Computed values

compound; space group; case; functional; result
Hf2SiC; P63/mmc; on the lattice of Hf2SiN; GGA-PBEsol; lowest optical phonon frequency at Γ (imaginary shown as negative) 69.29 cm-1
In3Al2P4Sb; #44; -; GGA-PBEsol; lowest optical phonon frequency at Γ (imaginary shown as negative) 40.39 cm-1
Cr2FeNi3; #123; -; GGA-PBEsol; lowest optical phonon frequency at Γ (imaginary shown as negative) 119.1 cm-1
Ga2AlN3; P3m1; -; GGA-PBEsol; "lowest optical phonon frequency at Γ (imaginary shown as negative) 121.5 cm-1; directionally averaged lattice thermal conductivity κL at room temperature 128.4 W/(m K); in-plane (⊥ c) lattice thermal conductivity at room temperature 145.0 W/(m K); κL along the c axis at room temperature 95.13 W/(m K); lattice thermal conductivity (κxx + κyy + κzz)/3 at room temperature with one isotope per element 142.3 W/(m K)"